Task: estimate the DFT-r2SCAN result for a niobium dopant on a zirconium site (Nb<sub>Zr</sub>) in Sc<sub>3</sub>ZrSn<sub>2</sub> in P-4m2 (1 in 4).
Answer: substitutional energy 0.48 eV

Q: What does PET-MAD-S 1.6 (machine-learned potential) give for Ta2MoLi in P4/mmm?
A: The bulk modulus is 144 GPa.

Task: estimate the DFT (LDA) result for In<sub>3</sub>Al<sub>2</sub>As<sub>4</sub>Sb in Imm2 (remark: doubtful: the gap is so narrow that the bands may be crossed or inverted).
Answer: calculated min. direct gap 0.053 eV

Q: What does PET-OMat-S (machine-learned potential) give for ordered Ga<sub>0.5</sub>Al<sub>0.5</sub>N in P4/nmm (at 8 GPa)?
A: The mean phonon thermal conductivity κ<sub>ph</sub> at a temperature of 300 K is 19.74 W/(m·K), the phonon thermal conductivity perpendicular to the c-axis at 300 K is 20.87 W/(m·K), the phonon thermal conductivity along the c-axis at 300 K is 17.49 W/(m·K) and the average lattice thermal conductivity of the isotopically pure crystal at 300 K is 19.88 W/(m·K).

Q: What does DFT-r2SCAN give for Cr<sub>2</sub>FeB<sub>2</sub> in Immm?
A: The avg. Bader charge (Cr) is 0.88 e, the avg. Bader charge (Fe) is -0.10 e and the avg. Bader charge (B) is -0.83 e.

Task: estimate the r2SCAN+rVV10 result for Ba2AlS4 in P-1.
Answer: V/N 26.9 Å³ per atom

Q: What does DFT-r2SCAN give for LaRhPdSn in P-3m1?
A: The avg. Bader charge (La) is 1.54 e, the avg. Bader charge (Rh) is -0.91 e, the avg. Bader charge (Pd) is -0.79 e and the avg. Bader charge (Sn) is 0.16 e.

Task: estimate the DFT-HSE06 result for P-4m2 InGaAs2(112) [zincblende (110)] on F-43m BeTe(110) (remark: not checked against measurements).
Answer: valence band offset E<sub>v</sub>(InGaAs<sub>2</sub>) − E<sub>v</sub>(BeTe) 0.29 eV and conduction band offset E<sub>c</sub>(InGaAs<sub>2</sub>) − E<sub>c</sub>(BeTe) -1.50 eV

Q: What does DFT-r2SCAN give for Y3Rh2AuIn3 in P-62m?
A: The bulk modulus is 101 GPa.

Task: estimate the strained cells' stresses (r2SCAN+rVV10) result for CaHgCd2Se4 in I-42m.
Answer: P-wave modulus (AMSET input) 60 GPa

Task: estimate the r2SCAN+rVV10 shifted to the HSE06 gap result for C<sub>8</sub>H<sub>14</sub>Cl<sub>2</sub>N<sub>10</sub> in P-1.
Answer: n (λ = 589 nm, E at 25° to b) 1.59, n(589 nm) at 4° from the a axis 1.86 and RI at 589 nm (close to the ab-plane normal) 2.83

Q: What does DFT-r2SCAN give for Na[B(OH)3][B3O3F2(OH)2] in P-1?
A: The enthalpy of formation is -2.11 eV/atom.

Q: What does DFT-r2SCAN give for a neutral sulfur vacancy (V<sub>S</sub>) (site 4 of 5) in a sheet of NbW<sub>2</sub>S<sub>5</sub>Te (27-atom cell) (remark: doubtful)?
A: The workfunction is 4.98 eV.

Task: estimate the r2SCAN+rVV10 result for Pr<sub>2</sub>Zn<sub>2</sub>I in P-6m2 (remark: 4f levels left out).
Answer: calculated band gap 0.00 eV

Q: What does r2SCAN+rVV10 give for P63/mcm Ta5N6(0001) on P63/mmc AlTi4N3(0001)?
A: The work of separation W<sub>sep</sub> is 2.99 J/m^2, the closest atomic contact across the interface is 3.00 Å and the Φ(Ta<sub>5</sub>N<sub>6</sub>) − Φ(AlTi<sub>4</sub>N<sub>3</sub>) is -0.92 eV.

Q: What does DFT-PBEsol give for W<sub>6</sub>PtRh in P4/mmm (+2% uniaxial strain along [001])?
A: The average DOS within approximately ±0.2 eV of the Fermi level is 0.885 states/eV per atom, the energy difference ΔE with respect to the unstrained lattice is 3.724 meV atom⁻¹ and the uniaxial stress σ (positive in tension) is 3.884 GPa.